Calculated properties

When ZrFeC2 [P4/nmm] is calculated with PET-OMat-S (machine-learned potential), the unit-cell volume (8 atoms) is 81.58 Å³. When Cs2CoCl6 [Fm-3m] is calculated with r2SCAN+U, the unit-cell volume is 1075 Å³ and the number of formula units Z is 4. We ran PBEsol on LiAgIn2Se4 [I-4] and found that its unit-cell volume (Z = 2) is 424.6 Å³. We ran GFN1-xTB (tight binding) on Ge5C [P-6m2] and found that its unit-cell volume is 246.6 Å³ and its number of formula units Z is 2. When Pd2Cu2InSn [I4mm] is calculated with MACE-MPA-0 (machine-learned potential), the unit-cell volume is 205.6 Å³ and the number of formula units Z is 2. When SrMoO3 [P21/m] is calculated with r2SCAN+U, the unit-cell volume is 256.8 Å³ and the number of atoms in the cell is 20. We ran r²SCAN on SrPbZr2O6 [Pmm2] and found that its unit-cell volume is 145.0 Å³ and its number of formula units Z is 1. We ran BEEF-vdW on RuPt4NiGe4 [Amm2] and found that its unit-cell volume (Z = 2) is 321.0 Å³. We ran HSE06 on CaY2O4 [Cmce] and found that its unit-cell volume (28 atoms) is 437.1 Å³ and its volume per atom is 15.61 Å³. When ordered Si0.5Ge0.5 [P3m1] is calculated with PBEsol, the unit-cell volume is 128.7 Å³ and the number of atoms in the cell is 6. We ran r²SCAN on LiAg3Cl4 [I-42m] and found that its unit-cell volume (Z = 2) is 397.8 Å³. We ran r²SCAN on Ti3CrB4 [Pm] and found that its unit-cell volume is 79.52 Å³ and its number of atoms in the cell is 8. When Ag2GeTe3 [Cmc21] is calculated with r2SCANh, the unit-cell volume (24 atoms) is 750.7 Å³. When SrCu2S4 [I41/a] is calculated with MACE-MPA-0 (machine-learned potential), the unit-cell volume is 608.3 Å³ and the number of atoms in the cell is 28. When NbWRuCu5 [Pmm2] is calculated with SG4, the unit-cell volume is 105.2 Å³ and the number of atoms in the cell is 8. When CuMgNiCoSe4 [P21/m] is calculated with r2SCAN+rVV10, the unit-cell volume is 303.8 Å³, the number of atoms in the cell is 16 and the volume per atom is 18.99 Å³. We ran r2SCAN+U on 9R-CsNiF3 and found that its unit-cell volume (hexagonal axes, 45 atoms) is 729.9 Å³. When Ti2Ni3Pd3 [C222] is calculated with HISS, the unit-cell volume (Z = 2) is 209.4 Å³. When Sc3Al5O12 [Ia-3d] is calculated with r²SCAN, the unit-cell volume is 1590 Å³ and the number of atoms in the cell is 160. When TaAl2 [Pmmn] is calculated with optPBE-vdW, the unit-cell volume (6 atoms) is 103.5 Å³. We ran SevenNet-l3i5 (machine-learned potential) on Hf2SiGeO8 [I-4] and found that its unit-cell volume is 245.3 Å³ and its number of formula units Z is 2. We ran r²SCAN on Bi4Nb2O11 [P-1] and found that its unit-cell volume (Z = 2) is 495.7 Å³. When GeSn5C2 [P3m1] is calculated with HSE06, the unit-cell volume is 181.7 Å³ and the number of formula units Z is 1. When SrAlP [P4/nmm] is calculated with PBEsol, the unit-cell volume (6 atoms) is 156.6 Å³ and the volume per atom is 26.10 Å³. We ran r2SCAN+rVV10 on Rb2Y2TeSe3 [P3m1] and found that its unit-cell volume is 253.5 Å³ and its number of atoms in the cell is 8. We ran r2SCAN+U on CaCu2O3 [Cmmm] and found that its unit-cell volume is 142.6 Å³ and its number of atoms in the cell is 12. When Ga7N3Sb4 [R3] is calculated with PBEsol, the unit-cell volume (hexagonal axes) is 812.2 Å³ and the number of formula units Z is 3. When AuCu [R-3m] is calculated with LDA, the unit-cell volume (hexagonal axes, 6 atoms) is 85.86 Å³. When CsVOBr3Cl [P1] is calculated with r2SCAN+rVV10, the unit-cell volume (Z = 1) is 202.4 Å³. When Ca2MnCuSi2 [Pccm] is calculated with r²SCAN, the unit-cell volume is 239.5 Å³ and the number of formula units Z is 2. We ran r²SCAN on ScMnP [Pnma] and found that its unit-cell volume (Z = 4) is 183.8 Å³. When TiCr2AlC2 [P63/mmc] is calculated with PET-OMat-S (machine-learned potential), the unit-cell volume (Z = 2) is 131.6 Å³.